Simulation summary

magnesium manganese telluride (Mg4MnTe5) (I-4, No. 82) (calculated at 300 K) was studied in r2SCAN+rVV10, where its median mean free path Λ of thermal energy carriers equals 210 nm, its median group velocity vg of the heat carriers equals 2.0 km s⁻¹ and its median relaxation time τ of the heat carriers equals 110 ps.
Rb3Mn2Br7 (I4/mmm) was studied in PBEsol+DMFT (remark: not the ground state), where its maximum long-time d-shell magnetic moment in the paramagnetic phase equals 4.862 μB and its maximum short-time (τ = 0) d-shell moment equals 4.876 μB.
Within r²SCAN, ytterbium copper germanide (YbCuGe) (P63/mmc, No. 194) is found to have a Cu–Ge nearest-neighbor distance of 2.41 Å and an Yb–Ge nearest-neighbor distance of 3.07 Å.
Within DD-r2SCANH with spin-orbit coupling, CaZr(BO3)2 (R-3) is found to have a computed band gap of 8.02 eV.